Calculated properties

formula	symmetry	functional	result
Pb2NiWO6	Fm-3m	DFT (r2SCAN)	volume of the conventional unit cell (Z = 4) 501.8 Å³; volume per atom 12.55 Å³
monoclinic WB2O6	Cm	r²SCAN+rVV10	unit-cell volume (18 atoms) 220.7 Å³
orthorhombic SnAl2GaRhSc3Ge	Ima2	PET-MAD-S 1.6 (machine-learned potential)	cell volume V 661.2 Å³; number of formula units Z 4
orthorhombic ScBaN3	Cmme	r²SCAN+rVV10	cell volume (20 atoms) 311.0 Å³
Ga5P2As3	R3m	PET-MAD-S 1.6 (machine-learned potential)	unit cell volume (hexagonal axes) 652.5 Å³; number of formula units Z 3; volume per atom 21.75 Å³
ScGa2N3	Amm2	MACE-MPA-0 (machine-learned potential)	unit cell volume (Z = 4) 288.8 Å³
tetragonal ZnPt3Pd12	P4/mmm	DFT (r2SCAN)	unit cell volume (Z = 1) 238.1 Å³
orthorhombic CsIO2F2	Pca21	HSEsol	cell volume (Z = 4) 487.7 Å³
monoclinic VTiLaO6	Cm	DFT (r2SCAN)	cell volume V 234.7 Å³; number of atoms in the cell 18
trigonal K2CsBr3	P-3m1	PET-MAD-S 1.6 (machine-learned potential)	unit-cell volume (6 atoms) 239.5 Å³
monoclinic Cd16Mg7CaSe16S8	Pm	HSEsol	volume of the conventional unit cell (48 atoms) 1263 Å³
tetragonal ZnAl2Se4 (zinc aluminum selenide)	I-4	DFT (r2SCAN)	unit cell volume (14 atoms) 338.7 Å³
tetragonal Pt8WMg	P4/m	DFT (PBE)	cell volume (10 atoms) 157.0 Å³
hexagonal AlInPd2	P63/mmc	DFT (PBEsol)	volume of the unit cell 132.8 Å³; number of formula units Z 2
rhombohedral ordered Rb0.5Li0.5Cl0.5Br0.5	R3m	SevenNet-l3i5+D3(BJ) (machine-learned potential)	volume of the unit cell (hexagonal axes, 12 atoms) 317.4 Å³; volume per atom 26.45 Å³
monoclinic PtIr5Rh4	C2/m	DFT (r2SCAN)	unit cell volume (20 atoms) 282.2 Å³
Li2Bi2Nb2O9	P-3c1	hybrid DFT (HSE06)	volume of the unit cell 452.1 Å³; number of formula units Z 2; volume per atom 15.07 Å³
orthorhombic Cd2SeS	Pna21	r²SCAN+rVV10	volume of the conventional unit cell 426.7 Å³; number of formula units Z 4
rock-salt yttrium arsenide	Fm-3m	hybrid DFT (HSE06)	unit cell volume (Z = 4) 196.6 Å³
Ti4CoSi	I422	DFT (PBEsol)	cell volume V (12 atoms) 176.2 Å³
monoclinic DySCl	P21/c	r²SCAN+rVV10	unit cell volume (12 atoms) 289.1 Å³
tetragonal Ag2Lu	I4/mmm	DFT (PBE)	unit cell volume 124.2 Å³; number of atoms in the cell 6
Ag2LaAs2	P-3m1	OFR2	conventional cell volume (5 atoms) 113.0 Å³
BSiPN4	R3	DFT (r2SCAN)	conventional cell volume (hexagonal axes, 21 atoms) 245.3 Å³; volume per atom 11.68 Å³
orthorhombic Pb8GdGe	Cmcm	DFT (r2SCAN)	unit cell volume 1181 Å³; number of formula units Z 4
triclinic ZrCrF6	P-1	r²SCAN+U	unit cell volume (Z = 1) 127.4 Å³; volume per atom 15.92 Å³
trigonal ZnCl2 (zinc chloride)	P-3m1	r²SCAN+rVV10	conventional cell volume 62.79 Å³; number of atoms in the cell 3
tetragonal AlZn3Pt4	I4/mmm	hybrid DFT (HSE06)	volume of the conventional unit cell 228.2 Å³; number of atoms in the cell 16; volume per atom 14.26 Å³
hexagonal InAgSr	P-62m	r²SCAN+SOC	unit cell volume (9 atoms) 244.2 Å³
A15 IrTi3	-	DFT (PBE)	unit cell volume (Z = 2) 126.2 Å³
chalcopyrite magnesium silicon arsenide	-	PET-OMat-S (machine-learned potential)	unit cell volume (Z = 4) 385.8 Å³
In2Ga2SbBi3	Pm	MACE-MPA-0 (machine-learned potential)	volume of the unit cell 238.1 Å³; number of formula units Z 1